| Compound | Symmetry | Theory | Remark | Result |
|---|---|---|---|---|
| CrRh intermetallic | Pmma | DFT-LDA | - | unit cell volume 48.40 Å³; number of atoms in the cell 4 |
| Hg3(BF4)2F4 | P-3c1 | HSE06+D3 | - | unit cell volume 479.4 Å³; number of atoms in the cell 34 |
| ε-NTi2 | - | GFN1-xTB (tight binding) | - | unit cell volume 74.02 Å³; number of atoms in the cell 6; volume per atom 12.34 Å³ |
| copper indium aluminum telluride Cu2InAlTe4 | I-4 | r2SCAN meta-GGA | - | unit cell volume 461.3 Å³; number of formula units Z 2 |
| niobium vanadium oxide Nb3VO8 | Cmmm | DFT (PBEsol) | not the ground state; doubtful | unit cell volume 270.1 Å³; number of atoms in the cell 24 |
| C4H14Cl4HgN2 | P2_1/c | r2SCAN+rVV10 | - | unit cell volume (Z = 2) 536.5 Å³ |
| ScZrCu3 intermetallic | C2/m | r2SCAN meta-GGA | - | unit cell volume (20 atoms) 322.6 Å³ |
| Al5AsInN5 | P3m1 | MACE-MPA-0 (machine-learned potential) | - | unit cell volume (12 atoms) 156.2 Å³ |
| SrMgAl4 | P6/mmm | MS1 | - | unit cell volume (Z = 1) 135.8 Å³ |
| nickel boride Ni4B3 | Pnma | revPBE | - | unit cell volume (Z = 4) 239.7 Å³ |
| lead tin telluride PbSnTe2 | R-3m | DFT (PBEsol) | - | unit cell volume (hexagonal axes, 24 atoms) 774.3 Å³ |
| BaTiPb2O6 | P4mm | r2SCAN meta-GGA | - | unit cell volume (Z = 1) 147.2 Å³ |